* Ga2AlP3 (Cc): PET-MAD-S 1.6 (machine-learned potential) volume of the unit cell 488.0 Å³, number of formula units Z 4
* GeSiTe3 (R-3, No. 148): r²SCAN+rVV10 volume of the unit cell (hexagonal axes) 998.4 Å³, number of atoms in the cell 30
* Cr7SbO12 (R-3, No. 148): r²SCAN+U+rVV10 volume of the unit cell (hexagonal axes, Z = 6) 1303 Å³
* strontium tin telluride Sr2SnTe4 (Ama2, No. 40): r²SCAN+rVV10 volume of the unit cell 1033 Å³, number of atoms in the cell 28
* Ti2Pd9Bi (P4/mmm): r²SCAN volume of the unit cell (12 atoms) 187.1 Å³
* lanthanum gold oxide LaAuO2 (Pnnm, No. 58): optB88-vdW volume of the unit cell (Z = 2) 137.6 Å³
* CuP2O6 (P2/c): HSE06 volume of the unit cell (Z = 4) 461.2 Å³
* titanium vanadium silicide TiVSi4 (Amm2, No. 38): PBE volume of the unit cell (Z = 2) 164.6 Å³
* rock-salt SnS: LC-ωPBE volume of the unit cell (8 atoms) 188.9 Å³
* In4Al3P2Sb5 (R3m): r²SCAN+rVV10 volume of the unit cell (hexagonal axes) 1241 Å³, number of formula units Z 3, volume per atom 29.56 Å³
* potassium cobalt oxide K4Co7O16 (P21, No. 4): HSE06 (remark: doubtful: the cell isn't fully relaxed) volume of the unit cell (54 atoms) 667.8 Å³, volume per atom 12.37 Å³
* zirconium tungsten carbide Zr2WC2 (P4/mbm, No. 127): vdW-DF3-opt1 volume of the unit cell (Z = 2) 127.9 Å³
* Cd2Hg3S2Te3 (R3m, No. 160): Stillinger-Weber (force field) volume of the unit cell (hexagonal axes) 898.1 Å³, number of formula units Z 3
* intermetallic Nb5Pd2 (I4/mmm, No. 139): HSE06 volume of the unit cell 237.7 Å³, number of atoms in the cell 14
* intermetallic CuLaPd (P-62m, No. 189): PBEsol volume of the unit cell 180.6 Å³, number of atoms in the cell 9, volume per atom 20.06 Å³
* SnWS3Se (P3m1, No. 156): rev-vdW-DF2 volume of the unit cell (Z = 1) 127.7 Å³
* SnGe8As (P-3m1, No. 164): r²SCAN+rVV10 volume of the unit cell (20 atoms) 475.2 Å³
* Mg2P2Se6 (R-3, No. 148): r²SCAN+rVV10 volume of the unit cell (hexagonal axes, Z = 3) 716.4 Å³, volume per atom 23.88 Å³
* 2H-TaS2: LDA volume of the unit cell 106.9 Å³, number of atoms in the cell 6
* copper aluminum indium selenide Cu3AlIn2Se6 (C2, No. 5): HSE06+D3(BJ) volume of the unit cell 508.8 Å³, number of atoms in the cell 24
* intermetallic LaCuAl3 (I4mm, No. 107): HSE06 volume of the unit cell 196.9 Å³, number of formula units Z 2
* RbAgAlF6 (C2): PET-MAD-S 1.6 (machine-learned potential) volume of the unit cell 309.2 Å³, number of formula units Z 2, volume per atom 17.18 Å³
* intermetallic Sc4CoPd2Zn (R-3m, No. 166): optPBE-vdW volume of the unit cell (hexagonal axes) 424.3 Å³, number of atoms in the cell 24
* intermetallic VNi7 (P-6m2, No. 187): r²SCAN volume of the unit cell (8 atoms) 85.28 Å³
* barium cerium manganese sulfide Ba3CeMnS6 (R-3c, No. 167): r²SCAN+rVV10 volume of the unit cell (hexagonal axes, Z = 6) 1717 Å³
* rubidium cerium tantalum oxide RbCeTa2O7 (P4/mmm, No. 123): r²SCAN+U volume of the unit cell 168.0 Å³, number of formula units Z 1
* yttrium hafnium boride Y2HfB6 (R-3m, No. 166): PET-OMAD-S (machine-learned potential) volume of the unit cell (hexagonal axes) 298.5 Å³, number of atoms in the cell 27
* beta-Sr2VO4: r²SCAN+U volume of the unit cell 825.4 Å³, number of atoms in the cell 56, volume per atom 14.74 Å³
* Se5S (P2/c): rev-vdW-DF2 volume of the unit cell (12 atoms) 296.5 Å³
* Ta3NiB4H (Pmmm, No. 47): r²SCAN volume of the unit cell (Z = 1) 84.42 Å³, volume per atom 9.380 Å³
* cesium potassium ruthenium oxide CsK5Ru2O9 (Pnma, No. 62): r²SCAN volume of the unit cell 1271 Å³, number of atoms in the cell 68, volume per atom 18.69 Å³
* Zn3O2(CO3) (C2, No. 5): r²SCAN+rVV10 volume of the unit cell (Z = 14) 1314 Å³, volume per atom 10.43 Å³